- Ba2SrZn2 (Cmmm, orthorhombic): r2SCAN meta-GGA B0 12 GPa
- Fe3TiO5F3 (Pm, monoclinic): r²SCAN+U B0 164 GPa
- Ce2Fe3CoP4 (C222, orthorhombic): MACE-MPA-0 (machine-learned potential) B0 131 GPa
- Ni5CuAl6 (Cmmm): r2SCAN meta-GGA B0 170 GPa
- stannite-type AZTS: r²SCAN+rVV10 B0 65 GPa
- CsAcF4 (P4/mmm): DFT (PBEsol) B0 52 GPa
- BaNdFe2O5 (P4/mmm, tetragonal): r²SCAN+U B0 144 GPa
- BaSr4N2Te2 (C2/m, monoclinic): DFT (PBEsol) B0 31 GPa
- PtVS2 (P6_3/mmc, hexagonal): r2SCAN meta-GGA B0 144 GPa
- Zr3CoNi2Al3 (P-62m, hexagonal): PET-OMat-S (machine-learned potential) B0 132 GPa
- Dy6Co2Al (Immm, orthorhombic): r2SCAN meta-GGA B0 55 GPa
- Cr5O12 (Pbcn, orthorhombic): r²SCAN+U B0 68 GPa
- cobalt(II) hydrogencyanamide (CoC2N4H2) (Pnnm, orthorhombic): r2SCAN meta-GGA B0 35 GPa
- Ti2TaWC4 (P2/m, monoclinic): r2SCAN meta-GGA B0 310 GPa
- Cr3Ru7 (C2/m, monoclinic): SevenNet-0 (machine-learned potential) B0 245 GPa
- NaAu(IO3)4 (P1): r2SCAN meta-GGA B0 23 GPa